Simulation summary

Q: What does PET-MAD-S 1.6 (machine-learned potential) give for ordered Mo0.25W0.75O3 (space group Cm)?
A: The atomic volume is 14.0 A^3/atom.

Task: estimate the r2SCAN+rVV10 result for Rb3LiNp2S6 (space group C2/m).
Answer: mean Bader charge on rubidium atoms 0.80 e, mean Bader charge on lithium atoms 0.92 e, mean Bader charge on neptunium atoms 2.06 e and mean Bader charge on sulfur atoms -1.24 e

Q: What does r2SCAN with HSE06 band edges give for a F atom occupying a Se lattice site (F(Se)) in AgAlSe4Zn2 (space group I-42m) (at the defect's most favorable μ limit)?
A: The formation energy in the +1 charge state with the Fermi level at the valence band maximum is 0.73 eV and the formation energy in the -1 charge state with the Fermi level at the valence band maximum is 4.45 eV.

Q: What does vdW-DF2 give for a (0 0 1) slab of CN2Zr8 (space group C2/m) (thickness t = 4.9 Å)?
A: The theoretical E_gap is 0.00 eV.